Simulation summary

formula  space group  functional  result
IrPt3B2  C2/m  r²SCAN  44 component of the elastic stiffness tensor in Voigt notation 47.3 GPa; 55 component of the elastic stiffness tensor in Voigt notation 55.1 GPa; 66 component of the elastic stiffness tensor in Voigt notation 151 GPa; 15 component of the elastic stiffness tensor in Voigt notation -38.1 GPa; 25 component of the elastic stiffness tensor in Voigt notation -31.8 GPa; 35 component of the elastic stiffness tensor in Voigt notation 62.0 GPa
KSmHP3O10  P-1  r²SCAN  44 component of the elastic stiffness tensor in Voigt notation 22.9 GPa; 55 component of the elastic stiffness tensor in Voigt notation 26.0 GPa; 66 component of the elastic stiffness tensor in Voigt notation 31.0 GPa; 14 component of the elastic stiffness tensor in Voigt notation 5.1 GPa; 15 component of the elastic stiffness tensor in Voigt notation -4.4 GPa; 16 component of the elastic stiffness tensor in Voigt notation -5.1 GPa
KMo5O13  P21  r2SCAN+U  46 component of the elastic stiffness tensor in Voigt notation -4.5 GPa
Y2C2Te  C2/c  r²SCAN  11 component of the elastic stiffness tensor in Voigt notation 130 GPa; 12 component of the elastic stiffness tensor in Voigt notation 54.3 GPa; 13 component of the elastic stiffness tensor in Voigt notation 53.1 GPa; 22 component of the elastic stiffness tensor in Voigt notation 131 GPa; 23 component of the elastic stiffness tensor in Voigt notation 50.5 GPa; 33 component of the elastic stiffness tensor in Voigt notation 122 GPa
Nb5Ni  Cmmm  r²SCAN  44 component of the elastic stiffness tensor in Voigt notation 45.0 GPa; 55 component of the elastic stiffness tensor in Voigt notation 36.5 GPa; 66 component of the elastic stiffness tensor in Voigt notation 71.8 GPa
C12H8FeN4S2  C2/c  r2SCAN+rVV10  44 component of the elastic stiffness tensor in Voigt notation 3.6 GPa; 55 component of the elastic stiffness tensor in Voigt notation 15.8 GPa; 66 component of the elastic stiffness tensor in Voigt notation 2.1 GPa; 15 component of the elastic stiffness tensor in Voigt notation -11.7 GPa; 25 component of the elastic stiffness tensor in Voigt notation 4.7 GPa; 35 component of the elastic stiffness tensor in Voigt notation -17.2 GPa
barium hexafluoronickelate(IV)  R-3m  r2SCAN+U  11 component of the elastic stiffness tensor in Voigt notation 95.8 GPa; 12 component of the elastic stiffness tensor in Voigt notation 40.5 GPa; 13 component of the elastic stiffness tensor in Voigt notation 31.2 GPa; 33 component of the elastic stiffness tensor in Voigt notation 135 GPa; 44 component of the elastic stiffness tensor in Voigt notation 16.8 GPa; 14 component of the elastic stiffness tensor in Voigt notation 2.1 GPa
C11H6ClMnO4S  P-1  r2SCAN+rVV10  11 component of the elastic stiffness tensor in Voigt notation 13.9 GPa; 12 component of the elastic stiffness tensor in Voigt notation 7.0 GPa; 13 component of the elastic stiffness tensor in Voigt notation 8.1 GPa; 22 component of the elastic stiffness tensor in Voigt notation 14.7 GPa; 23 component of the elastic stiffness tensor in Voigt notation 12.7 GPa; 33 component of the elastic stiffness tensor in Voigt notation 29.9 GPa
C3H9N3O3  P-1  r2SCAN+rVV10  24 component of the elastic stiffness tensor in Voigt notation 0.6 GPa; 25 component of the elastic stiffness tensor in Voigt notation -0.6 GPa; 26 component of the elastic stiffness tensor in Voigt notation -4.0 GPa; 34 component of the elastic stiffness tensor in Voigt notation 0.7 GPa; 35 component of the elastic stiffness tensor in Voigt notation 0.7 GPa; 36 component of the elastic stiffness tensor in Voigt notation 2.0 GPa
Zn2MnTe3  Cc  r2SCAN+rVV10  46 component of the elastic stiffness tensor in Voigt notation -6.4 GPa
Ba4PdI4  C2/m  r2SCAN+rVV10  11 component of the elastic stiffness tensor in Voigt notation 24.4 GPa; 12 component of the elastic stiffness tensor in Voigt notation 10.1 GPa; 13 component of the elastic stiffness tensor in Voigt notation 5.9 GPa; 22 component of the elastic stiffness tensor in Voigt notation 27.5 GPa; 23 component of the elastic stiffness tensor in Voigt notation 5.1 GPa; 33 component of the elastic stiffness tensor in Voigt notation 36.0 GPa
C6H14N4S2  P-1  r2SCAN+rVV10  45 component of the elastic stiffness tensor in Voigt notation -1.8 GPa; 46 component of the elastic stiffness tensor in Voigt notation -2.2 GPa; 56 component of the elastic stiffness tensor in Voigt notation -0.7 GPa
Rb(H2SO4)(HSO4)  P21/c  r²SCAN  44 component of the elastic stiffness tensor in Voigt notation 5.4 GPa; 55 component of the elastic stiffness tensor in Voigt notation 6.2 GPa; 66 component of the elastic stiffness tensor in Voigt notation 9.1 GPa; 15 component of the elastic stiffness tensor in Voigt notation -2.0 GPa; 25 component of the elastic stiffness tensor in Voigt notation -1.5 GPa; 35 component of the elastic stiffness tensor in Voigt notation 0.1 GPa
Sc2SbS  Pnma  r²SCAN  11 component of the elastic stiffness tensor in Voigt notation 144 GPa; 12 component of the elastic stiffness tensor in Voigt notation 52.6 GPa; 13 component of the elastic stiffness tensor in Voigt notation 58.8 GPa; 22 component of the elastic stiffness tensor in Voigt notation 126 GPa; 23 component of the elastic stiffness tensor in Voigt notation 53.8 GPa; 33 component of the elastic stiffness tensor in Voigt notation 145 GPa
Sc2MoO6  P42/mnm  r²SCAN  11 component of the elastic stiffness tensor in Voigt notation 247 GPa; 12 component of the elastic stiffness tensor in Voigt notation 177 GPa; 13 component of the elastic stiffness tensor in Voigt notation 130 GPa; 33 component of the elastic stiffness tensor in Voigt notation 419 GPa; 44 component of the elastic stiffness tensor in Voigt notation 86.4 GPa; 66 component of the elastic stiffness tensor in Voigt notation 181 GPa
silver aluminum selenide  P3m1  r²SCAN  11 component of the elastic stiffness tensor in Voigt notation 108 GPa; 12 component of the elastic stiffness tensor in Voigt notation 46.1 GPa; 13 component of the elastic stiffness tensor in Voigt notation 42.9 GPa; 33 component of the elastic stiffness tensor in Voigt notation 155 GPa; 44 component of the elastic stiffness tensor in Voigt notation 14.6 GPa; 14 component of the elastic stiffness tensor in Voigt notation -3.9 GPa